Within r²SCAN+U, YFeTeO₆ [P-31c] (for T = 600 K) is found to have a single-grain lattice thermal conductivity κl (a axis, 100 nm grain) of 3.8 W/m·K, a lattice thermal conductivity along the b axis within a single 100 nm grain of 3.8 W/m·K and a single-grain lattice thermal conductivity κl (c axis, 100 nm grain) of 3.2 W/m·K.